Calculated properties

Formula	Symmetry	Method	Result
trigonal AgAlS2	P3m1, No. 156	AM05	volume of the conventional unit cell (Z = 1) 71.69 Å³
Nb2CAl MAX phase	-	r2SCAN	volume of the conventional unit cell (Z = 2) 116.4 Å³
tetragonal IrPd	P4/mmm, No. 123	r2SCAN+rVV10	volume of the conventional unit cell 28.63 Å³; number of formula units Z 1
hexagonal BaSe	P6_3/mmc, No. 194	LDA	volume of the conventional unit cell (Z = 2) 135.5 Å³
tetragonal Pt5InSi	P4/mmm, No. 123	PBEsol	volume of the conventional unit cell 109.8 Å³; number of formula units Z 1
rhombohedral In2Ga5PSb6	R3m, No. 160	PBEsol	volume of the conventional unit cell (hexagonal axes, 42 atoms) 1218 Å³
monoclinic HfZrSeO5	Pm, No. 6	r2SCAN+D3(BJ)	volume of the conventional unit cell (Z = 1) 105.9 Å³
rhombohedral Ba2AuN	R-3m, No. 166	r2SCAN	volume of the conventional unit cell (hexagonal axes, Z = 3) 339.0 Å³